Simulation summary

1. Nb2VSe2S4 (P3m1): r2SCAN+rVV10 magnetic moment per atom 0.29 μ_B/atom